First-principles data

r²SCAN+U run on YFeW2O8 (P-1) finished: unit-cell volume (Z = 2) = 288.5 Å³, volume per atom = 12.02 Å³
PET-OMat-S (machine-learned potential) run on CaIn2Ga2 (I4/mmm) finished: unit cell volume (10 atoms) = 248.2 Å³